First-principles data

Re2MnB2 (P4/mbm) was studied in PBE, where its total magnetic moment per atom equals 0.00 Bohr magnetons per atom.

Within r2SCAN+rVV10, LuMgPb (I4/mmm) is found to have a current spin polarization (I<sub>maj</sub> − I<sub>min</sub>)/(I<sub>maj</sub> + I<sub>min</sub>) of 0.0 %, a v<sub>F</sub> (rms) of 5.80 10⁵ m/s, a minimum directional plasma frequency of 2.28 eV, a ρλ of 30.3 10⁻¹⁶ Ω m², a ρλ figure of merit along the optimum axis of 24.9 10⁻¹⁶ Ω m² and a (ρλ)_max (worst axis) of 53.1 10⁻¹⁶ Ω m².